| Compound | Space group | Theory | Electronic heat capacity coefficient γ [mJ/(mol K²)] |
|---|---|---|---|
| SnCu2SiBr12 | No. 2 | PBEsol+DMFT | 39.23 |
| AlCuNiTi | No. 187 | PBEsol+DMFT | 9.876 |